YbHgF4 (P4/mmm) by r2SCAN meta-GGA => width of the energy range where the principal components of Re ε differ in sign 0.60 eV, average imaginary part of the interband relative permittivity (800–2500 nm) 0.25
Fe2Ni5Ga (Fmmm) by r2SCAN meta-GGA => width of the energy range where the principal components of Re ε differ in sign 0.00 eV, average imaginary part of the interband relative permittivity (800–2500 nm) 38
tetragonal BaAg₂Si₂ (P4/nmm) by r2SCAN meta-GGA => width of the energy range where the principal components of Re ε differ in sign 0.00 eV, average imaginary part of the interband relative permittivity (800–2500 nm) 25
monoclinic La₄CuIn (C2/c) by r2SCAN meta-GGA => width of the energy range where the principal components of Re ε differ in sign 0.00 eV, average imaginary part of the interband relative permittivity (800–2500 nm) 54
SrMg5Ir2 (Immm) by r2SCAN meta-GGA => width of the energy range where the principal components of Re ε differ in sign 0.00 eV, average imaginary part of the interband relative permittivity (800–2500 nm) 31
ZnGa8Al5 (I-4) by r2SCAN meta-GGA => width of the energy range where the principal components of Re ε differ in sign 0.00 eV, average imaginary part of the interband relative permittivity (800–2500 nm) 116
orthorhombic Ca₂Hg (Pnma) by r2SCAN meta-GGA => width of the energy range where the principal components of Re ε differ in sign 0.00 eV, average imaginary part of the interband relative permittivity (800–2500 nm) 31
Sc3IrZn (Cmcm) by r2SCAN meta-GGA => width of the energy range where the principal components of Re ε differ in sign 0.00 eV, average imaginary part of the interband relative permittivity (800–2500 nm) 42
tetragonal Mg₂GaSn (P4/mmm) by r2SCAN meta-GGA => width of the energy range where the principal components of Re ε differ in sign 0.26 eV, average imaginary part of the interband relative permittivity (800–2500 nm) 39
tetragonal YMgPd₅Si₂ (P4/mmm) by r2SCAN meta-GGA => width of the energy range where the principal components of Re ε differ in sign 0.00 eV, average imaginary part of the interband relative permittivity (800–2500 nm) 29
tetragonal Pt₇CuGe₂ (I4/mmm) by r2SCAN meta-GGA => width of the energy range where the principal components of Re ε differ in sign 0.00 eV, average imaginary part of the interband relative permittivity (800–2500 nm) 54
monoclinic Ga₂SnBi (P2₁/m) by r2SCAN+rVV10 => width of the energy range where the principal components of Re ε differ in sign 0.00 eV, average imaginary part of the interband relative permittivity (800–2500 nm) 82